First-principles data

monoclinic TaPO5 [C2/c, #15] by WC -> volume of the conventional unit cell 355.2 Å³, number of formula units Z 4, volume per atom 12.69 Å³
Na5CoO2Se [P4/mmm] by r2SCAN+rVV10 -> volume of the conventional unit cell (Z = 1) 169.3 Å³, volume per atom 18.81 Å³
orthorhombic Al2InPAs2 [Imm2, #44] by GFN1-xTB (tight binding) -> volume of the conventional unit cell 274.1 Å³, number of atoms in the cell 12
triclinic Bi3InSb4O12 [P1, #1] by SevenNet-l3i5 (machine-learned potential) (remark: doubtful: it relaxed to a cell whose proportions differ from the given one's by over 8%) -> volume of the conventional unit cell (20 atoms) 396.3 Å³
scheelite-type calcium molybdate by HSEsol -> volume of the conventional unit cell (24 atoms) 302.4 Å³, volume per atom 12.60 Å³
tetragonal Bi2SnHg [P4/mmm, #123] by r2SCAN+rVV10 -> volume of the conventional unit cell 112.6 Å³, number of atoms in the cell 4
tetragonal IrRu2Ti3 [I4/mmm, #139] by r2SCAN meta-GGA -> volume of the conventional unit cell 349.6 Å³, number of atoms in the cell 24, volume per atom 14.57 Å³
A15 V3Ge by r2SCAN meta-GGA -> volume of the conventional unit cell 106.3 Å³, number of atoms in the cell 8
CdHgTe2 [P3m1] by DFT-LDA -> volume of the conventional unit cell 130.5 Å³, number of formula units Z 1, volume per atom 32.63 Å³
cubic GaZrRu2 [Fm-3m, #225] by r2SCAN meta-GGA -> volume of the conventional unit cell 245.8 Å³, number of atoms in the cell 16
trigonal Zr4NCl6 [P-3m1, #164] by r2SCAN+rVV10 -> volume of the conventional unit cell (11 atoms) 218.5 Å³, volume per atom 19.86 Å³
tetragonal IrCr [P4/mmm, #123] by r2SCAN meta-GGA -> volume of the conventional unit cell 27.22 Å³, number of atoms in the cell 2, volume per atom 13.61 Å³